DFT results

DFT (LDA) predicts that titanium monosilicide (TiSi) [Cmmm] has a cell volume (Z = 2) of 55.12 Å³. DFT (r2SCAN) gives Mn2Ti [P63/mmc] a cell volume (Z = 4) of 148.5 Å³ and a volume per atom of 12.38 Å³. DFT (r2SCAN) predicts that Rh2Ru3Ni [P-62m] has a cell volume (6 atoms) of 78.84 Å³. DFT (LDA) gives SnSi2O6 [C222] a cell volume (Z = 2) of 279.9 Å³. AM05 gives HgZnCdMgSe4 [Pmm2] a cell volume (8 atoms) of 213.1 Å³. SCAN gives half-Heusler lithium zinc nitride a cell volume of 115.0 Å³, a number of atoms in the cell of 12 and a volume per atom of 9.580 Å³. DFT (r2SCAN) predicts that Cr2CuSe4 [Fd-3m] has a cell volume of 1117 Å³, a number of formula units Z of 8 and a volume per atom of 19.94 Å³. HSEsol predicts that BiScCa2O6 [Fm-3m] has a cell volume (40 atoms) of 529.8 Å³. PBEsol+U+SOC predicts that Mg3CdSTe3 [R3m] has a cell volume (hexagonal axes) of 733.9 Å³ and a number of atoms in the cell of 24. r2SCAN+rVV10 predicts that GaAg3Br4 [Pm-3m] has a cell volume of 197.8 Å³, a number of formula units Z of 1 and a volume per atom of 24.73 Å³. DFT (r2SCAN) predicts that B5PAsSb3 [R3m] has a cell volume (hexagonal axes, 30 atoms) of 477.4 Å³. DFT (LDA) predicts that Cu4Nb [I4/m] has a cell volume (10 atoms) of 122.1 Å³.